r2SCAN+rVV10 gives Au3TiTe4 in No. 215 a bare Drude plasma energy of 2.58 eV, a lowest plasmon energy of 14.56 eV, a solar absorptance of an opaque sample of 64 %, a daylight transmittance of a 10 nm film of 41 % and a mean imaginary part of the interband dielectric function from 800 to 2500 nm of 4.2.